Calculated properties

SrMnBi₂ (space group I4/mmm), dilute limit of Cu doping
functional: r2SCAN+rVV10
remark: it replaces Mn; with a chemical potential of -0.19 eV for the replaced atom
solution energy E_sol (elemental solute reference): 0.40 eV

TiTaCo2Si2 (space group Amm2)
functional: DFT-PBEsol
frequency of the lowest Γ-point optical mode (negative values denote imaginary frequencies): 100.2 cm^-1

CuMgMo₂N₃ (space group P2/m)
functional: DFT-r2SCAN
net magnetization: 0.00 μB per atom

Ag₆SbF₁₂ (10-11) (space group R-3), outermost layer AgF, subsurface Ag
functional: DFT-r2SCAN
vacuum work function: 6.34 eV

Cd₂GeAs₄ (space group Pnma)
functional: PET-MAD-S 1.6 (machine-learned potential)
ΔE_f: -0.13 eV per atom

CoPtP (space group P4/nmm)
functional: DFT-r2SCAN
L*: 72
CIE a*: 1
yellowness (b*): 5
colour coordinate C* (CIELAB): 5

MoNiP₂ (space group P6₃/mmc), p-type conduction
functional: HSE06 + spin-orbit coupling
thermoelectric power at 300 K and a carrier density of 1e+18 cm⁻³: 1 μV/K
thermoelectric power at 300 K and a carrier density of 1e+19 cm⁻³: 1 μV/K
thermoelectric power at 300 K and a carrier density of 1e+20 cm⁻³: 1 μV/K

Ni₂IrO₅ (space group P-1)
functional: r2SCAN+U
maximum local magnetic moment: 1.47 Bohr magnetons
magnetic polarization J: 0.35 T
absolute spin polarisation at the Fermi level: 46 %
min(E_non-FM) − E_FM: 13 meV per magnetic atom

Mg₁₄NbZn (space group P-6m2)
functional: DFT-r2SCAN
calculated density: 2.43 g/cm^3

LaCu₂Ga₅ (space group Immm)
functional: DFT-r2SCAN
ΔE_f: -0.38 eV per atom

tetragonal CuAl₂ (101)/tetragonal Cu₂HgGeS₄ (110) stack
functional: r2SCAN+rVV10
remark: this method failed a lab check: work of separation
ideal work of separation: 1.50 J/m^2

SrMgRhZn₂ (space group P4/mmm)
functional: DFT-r2SCAN
σ_abs/V for a small spherical nanoparticle in water at λ = 400–700 nm: 20 μm²/μm³
σ_abs/V for a small spherical nanoparticle in water at λ = 700–1350 nm: 14 μm²/μm³

NaTl₂InF₆ (space group Fm-3m)
functional: DFT-r2SCAN
calculated electronic band gap: 4.77 eV

KBS₃ (space group P2₁/c)
functional: DFT-r2SCAN
ΔE_hull: 12 meV/atom
E_coh: 4.01 eV per atom
calculated density: 2.15 g/cm^3

Au2CuVTe4 (space group P-42m)
functional: DFT-PBEsol
remark: doubtful: two programs disagree under PBEsol
mean atomic volume: 27.5 Å³ per atom

CsK2AuO2 (space group Pnma)
functional: DFT-r2SCAN
average Bader charge of Cs: 0.79 e
average Bader charge of K: 0.81 e
average Bader charge of Au: 0.06 e
average Bader charge of O: -1.23 e

Ir₂NbGa (space group P4/mmm)
functional: DFT-r2SCAN
number of 5d electrons per iridium atom in filled states: 8.0
centroid of the occupied Ir 5d PDOS (E_F = 0): -3.15 eV
number of 4d electrons per niobium atom in filled states: 4.1
centroid of the occupied Nb 4d PDOS (E_F = 0): -2.74 eV
number of 4s electrons per gallium atom in filled states: 1.0
centroid of the occupied Ga 4s PDOS (E_F = 0): -8.07 eV

TaNi₂B₄ (space group Immm), at 4.5 GPa
functional: r2SCAN+rVV10
density of states within about 0.2 eV of the Fermi energy: 0.364 states/eV per atom

MgAl₂GeN₄ (space group I-42m)
functional: DFT-r2SCAN
vibrational free energy F_vib at T = 50 K: 91 meV/atom
vibrational free energy F_vib at T = 100 K: 91 meV/atom
vibrational free energy F_vib at T = 200 K: 87 meV/atom
vibrational free energy F_vib at T = 298 K: 77 meV/atom
vibrational free energy F_vib at T = 600 K: 18 meV/atom
vibrational free energy F_vib at T = 1000 K: -113 meV/atom

Cr2O3 (space group R-3c)
functional: DFT-r2SCAN
net magnetization: 0.00 μB per atom

K₄Au₆S₅ (space group P-62c)
functional: r2SCAN+rVV10
ΔE_f: -0.70 eV per atom

rock-salt MgO (100) deposited on PbFCl-type LaSF (001)
functional: r2SCAN+rVV10 with HSE06 band edges
valence-band edge of MgO above that of LaSF: 0.790 eV
conduction-band edge of MgO above that of LaSF: 5.13 eV

La3IrGa3 (space group C2/m)
functional: DFT-r2SCAN
number of 5d electrons per lanthanum atom in filled states: 2.1
centroid of the occupied La 5d PDOS (E_F = 0): -1.85 eV
number of 4f electrons per lanthanum atom in filled states: 0.2
centroid of the occupied La 4f PDOS (E_F = 0): -1.32 eV
number of 5d electrons per iridium atom in filled states: 8.0
centroid of the occupied Ir 5d PDOS (E_F = 0): -2.56 eV

ordered ferroelectric Hf₀.₅Zr₀.₅O₂ (space group Pc), F interstitial migration, q=-1
functional: DFT-r2SCAN
ΔE_m ([0 0 1] direction): 0.81 eV
upper limit of the migration energy within the (0 1 0) plane: 1.32 eV
upper limit of the migration energy for three-dimensional diffusion: 2.48 eV

ScWN₃ (space group P2₁/m), Mg substituting for Sc (MgSc)
functional: r2SCAN with HSE06 band edges
remark: further charges may be stable
transition level ε(−1/0) measured from the VBM: 0.36 eV
transition level ε(−1/0) measured down from the CBM: 2.23 eV

TaTiGe (space group I4/mmm)
functional: SevenNet-l3i5 (machine-learned potential)
G_Hill: 63.26 GPa
E_Hill: 170.7 GPa
C11: 217.2 GPa
C12: 166.0 GPa
C13: 157.7 GPa
C33: 322.6 GPa

LaTaO₃(TeO₃) (space group Pna2₁)
functional: DFT-r2SCAN
ΔE_f: -2.70 eV per atom

RbLiNpBr₆ (space group P-31c)
functional: r2SCAN+U
calculated electronic band gap: 2.15 eV

Ba₂MgAsP (space group Cmc2₁)
functional: r2SCAN and r2SCAN+rVV10
largest linear electro-optic coefficient: 3.75 pm/V
max. electro-optic FOM (n³r): 84.9 pm/V
max. EO figure of merit n³r/ε_r (ε_r parallel to the field): 5.51 pm/V

Ni₂V₂O₇ (space group P2₁/c), at 300 kelvin
functional: r2SCAN+U
κ_L along a: 7.7 W/m·K
κ_lat (b axis): 8.8 W/m·K
phonon thermal conductivity parallel to c: 8.4 W/m·K

Ti₂Co₃IrPt₂ (space group C2/m)
functional: DFT-r2SCAN
remark: doubtful
density of states within about 0.4 eV of the Fermi energy: 0.551 states/eV per atom
spin polarisation of the electronic states near the Fermi level: -73.33 %
G_Hill: 113.5 GPa
E_Hill: 291.2 GPa
maximum local spin moment: 1.614 Bohr magnetons
mixing energy relative to Ti₂Co₃Ir₃ and Ti₂Co₃Pt₃ in the R-3m structure: -29.30 meV/atom

cubic diamond (C), H at an interstitial site (Hᵢ)
functional: DFT-r2SCAN
transition level ε(0/+1) measured from the VBM: 0.97 eV
transition level ε(−1/0) measured from the VBM: 3.36 eV